| Formula | Space group | Method | Remark | Result | expt. |
|---|---|---|---|---|---|
| SrNiTeO6 | No. 149 | r2SCAN+U | - | strongest infrared line 527 cm-1; strongest infrared line's intensity 2457 km/mol; total infrared intensity 4574 km/mol; highest polar longitudinal frequency 718 cm-1 | - |
| claudetite (arsenic trioxide) | No. 14 | r2SCAN+rVV10 shifted to the HSE06 gap | - | refractive index at long wavelengths 1.99; electronic permittivity 3.94; refractive index at 589 nm 2.04; birefringence at long wavelengths 0.088; birefringence at 589 nm 0.096; Abbe number 26 | refractive index = 1.92 (claudetite), size of the birefringence = 0.14 (claudetite, greatest minus least index) |
| glassy Al-Si-B-O-N (cation ratio Al:Si:B = 49:33:18, N/(N+O) = 0.39) | - | r2SCAN+rVV10 | a learned potential made the glass | harmonic heat capacity (100 K) 0.218 J/(g K); harmonic heat capacity (150 K) 0.385 J/(g K); harmonic heat capacity (200 K) 0.535 J/(g K); harmonic heat capacity (250 K) 0.663 J/(g K); harmonic heat capacity (300 K) 0.768 J/(g K); harmonic heat capacity (400 K) 0.924 J/(g K) | - |
| VTaNbC3 | No. 164 | PET-OMat-S (machine-learned potential) | - | elastic constant C44 203.3 GPa; Poisson's ratio (Hill average) 0.243; longitudinal speed of sound in a polycrystal 7.499 km/s; transverse speed of sound in a polycrystal 4.367 km/s; elastic Debye temperature 656.7 K | - |